Simulation summary

r2SCAN meta-GGA run on CaScO(BO3) (space group Pnma, no. 62) finished: avg. Bader charge (Ca) = 1.62 e, avg. Bader charge (Sc) = 2.11 e, avg. Bader charge (B) = 2.41 e, avg. Bader charge (O) = -1.54 e
r2SCAN meta-GGA run on intermetallic Mg3NbPt12 (space group P4/mmm, no. 123) finished: avg. Bader charge (Mg) = 1.66 e, avg. Bader charge (Nb) = 1.75 e, avg. Bader charge (Pt) = -0.56 e
r²SCAN+rVV10 run on sodium strontium thorium sulfide (Na2Sr3ThS6) (space group C2/m, no. 12) finished: avg. Bader charge (Na) = 0.86 e, avg. Bader charge (Sr) = 1.51 e, avg. Bader charge (Th) = 2.38 e, avg. Bader charge (S) = -1.44 e
r2SCAN meta-GGA run on intermetallic BaMg9Al3 (space group C2/m, no. 12) finished: avg. Bader charge (Ba) = 0.97 e, avg. Bader charge (Mg) = 1.01 e, avg. Bader charge (Al) = -3.10 e
r2SCAN meta-GGA run on indium tin sulfide (In2Sn3S7) (space group P21/m, no. 11) finished: avg. Bader charge (In) = 1.43 e, avg. Bader charge (Sn) = 1.30 e, avg. Bader charge (S) = -0.97 e
r2SCAN meta-GGA run on Na2YbMoO4(PO4) (space group Ibca, no. 73) finished: avg. Bader charge (Na) = 0.91 e, avg. Bader charge (Yb) = 2.25 e, avg. Bader charge (Mo) = 2.71 e, avg. Bader charge (P) = 3.88 e, avg. Bader charge (O) = -1.33 e
r2SCAN meta-GGA run on tungsten nickel phosphide (WNiP) (space group P-62m, no. 189) finished: avg. Bader charge (W) = 0.87 e, avg. Bader charge (Ni) = -0.01 e, avg. Bader charge (P) = -0.85 e
r2SCAN meta-GGA run on Ni2In-type MnFeGe (space group P63/mmc) finished: avg. Bader charge (Mn) = 0.43 e, avg. Bader charge (Fe) = 0.18 e, avg. Bader charge (Ge) = -0.61 e
r2SCAN meta-GGA run on lanthanum palladium platinum phosphide (La2PdPt3P4) (space group P-4m2, no. 115) finished: avg. Bader charge (La) = 1.67 e, avg. Bader charge (Pd) = -0.25 e, avg. Bader charge (Pt) = -0.65 e, avg. Bader charge (P) = -0.28 e
r²SCAN+rVV10 run on C2H6O2N4 (space group P21/c) finished: avg. Bader charge (C) = 1.55 e, avg. Bader charge (H) = 0.46 e, avg. Bader charge (O) = -1.26 e, avg. Bader charge (N) = -0.84 e
r²SCAN+rVV10 run on Rb3Pb2Br2Cl5 (space group I4/mmm) finished: avg. Bader charge (Rb) = 0.89 e, avg. Bader charge (Pb) = 1.28 e, avg. Bader charge (Br) = -0.76 e, avg. Bader charge (Cl) = -0.75 e
r2SCAN meta-GGA run on intermetallic RuPd3Pt12 (space group P4/mmm, no. 123) finished: avg. Bader charge (Ru) = 0.59 e, avg. Bader charge (Pd) = 0.18 e, avg. Bader charge (Pt) = -0.09 e
r2SCAN meta-GGA run on intermetallic BaSr2Ag9 (space group R-3m, no. 166) finished: avg. Bader charge (Ba) = 1.27 e, avg. Bader charge (Sr) = 1.32 e, avg. Bader charge (Ag) = -0.43 e
r2SCAN meta-GGA run on Ca2Ir2GeSi (space group P4mm, no. 99) finished: avg. Bader charge (Ca) = 1.33 e, avg. Bader charge (Ir) = -1.25 e, avg. Bader charge (Ge) = -0.44 e, avg. Bader charge (Si) = 0.28 e
r²SCAN+rVV10 run on Rb2TiBr2Cl4 (space group I4/mmm, no. 139) finished: avg. Bader charge (Rb) = 0.88 e, avg. Bader charge (Ti) = 2.06 e, avg. Bader charge (Br) = -0.60 e, avg. Bader charge (Cl) = -0.65 e
r2SCAN meta-GGA run on LaTiP2 (space group R-3m) finished: avg. Bader charge (La) = 1.54 e, avg. Bader charge (Ti) = 1.59 e, avg. Bader charge (P) = -1.56 e
r2SCAN meta-GGA run on scandium tantalum carbide (ScTaC2) (space group R-3m, no. 166) finished: avg. Bader charge (Sc) = 1.73 e, avg. Bader charge (Ta) = 2.11 e, avg. Bader charge (C) = -1.92 e
r²SCAN+rVV10 run on RbInPo2 (space group I4/mcm, no. 140) finished: avg. Bader charge (Rb) = 0.76 e, avg. Bader charge (In) = 0.66 e, avg. Bader charge (Po) = -0.71 e
r2SCAN meta-GGA run on intermetallic Sc4RuBi (space group C2/c, no. 15) finished: avg. Bader charge (Sc) = 1.25 e, avg. Bader charge (Ru) = -2.93 e, avg. Bader charge (Bi) = -2.07 e
r2SCAN meta-GGA run on HfAsH (space group P-6m2, no. 187) finished: avg. Bader charge (Hf) = 1.88 e, avg. Bader charge (As) = -1.31 e, avg. Bader charge (H) = -0.56 e
r2SCAN meta-GGA run on KUO3Br (space group Cmcm, no. 63) finished: avg. Bader charge (K) = 0.89 e, avg. Bader charge (U) = 2.96 e, avg. Bader charge (O) = -1.05 e, avg. Bader charge (Br) = -0.70 e
r2SCAN meta-GGA run on Ti3AuCN (space group P-3m1, no. 164) finished: avg. Bader charge (Ti) = 1.65 e, avg. Bader charge (Au) = -1.16 e, avg. Bader charge (C) = -1.94 e, avg. Bader charge (N) = -1.87 e
r2SCAN meta-GGA run on intermetallic Mn5CuAl6 (space group Cmmm, no. 65) finished: avg. Bader charge (Mn) = -0.51 e, avg. Bader charge (Cu) = -1.12 e, avg. Bader charge (Al) = 0.61 e
r2SCAN meta-GGA run on intermetallic La3NiGa2 (space group Pnma, no. 62) finished: avg. Bader charge (La) = 1.19 e, avg. Bader charge (Ni) = -0.95 e, avg. Bader charge (Ga) = -1.31 e